First-principles data

Ti2Nb4In3C3 (C2/c, #15) was studied in DFT (r2SCAN), where its minimum Ti–C interatomic distance equals 2.14 Å, its minimum Nb–C interatomic distance equals 2.17 Å and its minimum Ti–In interatomic distance equals 3.02 Å.
Within DFT (r2SCAN), CsLiRhF6 (P312, #149) is found to have a minimum Rh–F interatomic distance of 1.92 Å, a minimum Li–F interatomic distance of 2.05 Å and a minimum Cs–F interatomic distance of 2.95 Å.
Within DFT (r2SCAN), TlHSO4 (P21/m, #11) is found to have a minimum H–O interatomic distance of 1.20 Å, a minimum S–O interatomic distance of 1.44 Å and a minimum Tl–O interatomic distance of 2.80 Å.
Pd4Au3Al2 (C2/m) was studied in DFT (r2SCAN), where its minimum Pd–Al interatomic distance equals 2.55 Å, its minimum Pd–Au interatomic distance equals 2.71 Å and its shortest Au–Au bond length equals 2.74 Å.
Bi2CuIrO8 (Cmmm, #65) was studied in DFT (r2SCAN), where its minimum Cu–O interatomic distance equals 1.91 Å, its minimum Ir–O interatomic distance equals 1.91 Å and its minimum Bi–O interatomic distance equals 2.14 Å.
LuBiO4 (P21/c, #14) was studied in DFT (r2SCAN), where its minimum Bi–O interatomic distance equals 2.05 Å and its minimum Lu–O interatomic distance equals 2.18 Å.
lead chlorapatite (Pb5(PO4)3Cl) was studied in DFT (r2SCAN), where its minimum P–O interatomic distance equals 1.53 Å, its minimum Pb–O interatomic distance equals 2.37 Å and its minimum Pb–Cl interatomic distance equals 3.12 Å.
SeBr3Cl (Pmn21, #31) was studied in r2SCAN+rVV10, where its minimum Se–Cl interatomic distance equals 2.21 Å, its minimum Se–Br interatomic distance equals 2.40 Å and its shortest Br–Br bond length equals 2.86 Å.